Computed values

According to DFT (PBE), Ba3Bi4Hg3 in I-43d, No. 220 has a ΔHf of -0.61 eV per atom.

According to r2SCAN meta-GGA, O4Pd3Sr in Pm-3n, No. 223 has a net magnetization of 0.00 μB per atom.

At the r2SCAN+rVV10 level, Bi2CaTe4 in R-3m, No. 166 shows a ΔHf of -0.73 eV per atom.

According to r2SCAN+rVV10, AgKO2 in C2/m, No. 12 has a calculated smallest direct gap of 1.51 eV.